compound & space group & case & theory & lowest zone-centre optic mode frequency (negative when imaginary) [cm-1] \\
\hline
TlSrFCl2 & P21/m & on the lattice of TlCdFCl2 & r2SCAN+rVV10 & 31.07 \\
PdLaSi & I4$_1$md, No. 109 & +0.75% uniaxial strain along [110] & DFT-r2SCAN & 72.94 \\